Simulation summary

HSE06+D3(BJ) predicts that C6H8Bi8S8 in C2/m, monoclinic (at 3 GPa) has a computed VBM–CBM gap of 0.00 eV.